Task: estimate the r²SCAN result for ScTaO4 (space group Cmmm).
Answer: conventional cell volume (Z = 2) 142.4 Å³ and volume per atom 11.87 Å³

Task: estimate the GGA-PBEsol result for Sc2S (space group P63mc).
Answer: cell volume V (6 atoms) 119.8 Å³

Q: What does DFT-LDA give for hexagonal CdTe?
A: The conventional cell volume is 130.2 Å³ and the number of formula units Z is 2.

Task: estimate the r²SCAN result for O6 Pa1 Si1 V1 (space group #149).
Answer: cell volume V (9 atoms) 98.91 Å³

Task: estimate the r²SCAN+rVV10 result for Rb10MnGa3Al6O20(OH)4 (space group P1).
Answer: cell volume 712.8 Å³ and number of formula units Z 1

Task: estimate the GGA-PBE result for Ge2 O8 Si1 Sn1 (space group #3).
Answer: unit cell volume (12 atoms) 117.5 Å³

Task: estimate the r²SCAN+D3(BJ)+SOC result for the Mg-Y-Cu compound MgYCu2 (space group #225).
Answer: cell volume (16 atoms) 282.7 Å³

Q: What does SevenNet-l3i5 (machine-learned potential) give for Al1 Ga1 O12 Sr4 Ta2 (space group #83)?
A: The volume of the unit cell (20 atoms) is 250.2 Å³ and the volume per atom is 12.51 Å³.

Task: estimate the rVV10 result for the Li-Cu-Sn compound Li2CuSn (space group #216).
Answer: conventional cell volume (Z = 4) 256.7 Å³

Task: estimate the r²SCAN result for Ba3SrTa2O9 (barium strontium tantalum oxide) (space group #194).
Answer: unit cell volume (30 atoms) 498.3 Å³

Q: What does GGA-PBEsol give for InAsS2 (space group P-6m2)?
A: The unit cell volume (4 atoms) is 87.34 Å³.

Task: estimate the PET-OMat-S+D3(BJ) (machine-learned potential) result for Sb2 Te3 (space group #166).
Answer: unit cell volume (hexagonal axes, Z = 3) 479.0 Å³